Calculated properties

Within PBE, In2Al3PSb4 (space group No. 160) is found to have a cell volume (hexagonal axes) of 916.3 Å³ and a number of formula units Z of 3. Within r2SCAN+rVV10, MnRh2Te4 (space group No. 12) is found to have a unit cell volume of 336.7 Å³ and a number of atoms in the cell of 14. Within r2SCAN, CoPtSn8 (space group C222) is found to have a cell volume V of 458.9 Å³, a number of formula units Z of 2 and a volume per atom of 22.95 Å³. KCmSiSe4 (space group No. 4) was studied in r2SCAN+rVV10, where its unit cell volume (14 atoms) equals 390.6 Å³. Within LDA, fcc copper is found to have a volume of the conventional unit cell (4 atoms) of 44.44 Å³ and a volume per atom of 11.11 Å³. Within PET-OMat-S+D3(BJ) (machine-learned potential), silver mercury iodide (space group No. 111) is found to have a volume of the conventional unit cell (Z = 1) of 254.9 Å³. Ga5Al2P4Sb3 (space group No. 160) was studied in r2SCAN, where its volume of the unit cell (hexagonal axes, 42 atoms) equals 1006 Å³. Within PET-OMat-S (machine-learned potential), ordered Sn0.125Ge0.625Si0.25 (space group No. 25) is found to have a volume of the conventional unit cell (8 atoms) of 194.5 Å³ and a volume per atom of 24.31 Å³. Hf6Rh5Ir (space group No. 71) was studied in r2SCAN, where its unit cell volume (Z = 2) equals 415.0 Å³ and its volume per atom equals 17.29 Å³. In2GaAlAs2P2 (space group No. 8) was studied in LDA, where its volume of the conventional unit cell (16 atoms) equals 379.9 Å³. ordered ZnS0.5Te0.5 (space group No. 122) was studied in r2SCAN, where its volume of the unit cell (16 atoms) equals 378.9 Å³. Hf15Co (space group No. 65) was studied in SevenNet-0 (machine-learned potential), where its cell volume equals 685.3 Å³ and its number of atoms in the cell equals 32. Within r2SCAN, MgSrZn2O4 (space group No. 121) is found to have a unit cell volume of 203.7 Å³ and a number of formula units Z of 2. PbSbS2Br (space group C2/m) was studied in r2SCAN+rVV10, where its volume of the unit cell (20 atoms) equals 563.7 Å³ and its volume per atom equals 28.19 Å³. AuAg (space group No. 221) was studied in HSE06, where its cell volume equals 35.51 Å³ and its number of atoms in the cell equals 2. Within SevenNet-0 (machine-learned potential), FeIr7 (space group Fm-3m) (remark: not the ground state) is found to have a conventional cell volume (32 atoms) of 456.7 Å³ and a volume per atom of 14.27 Å³.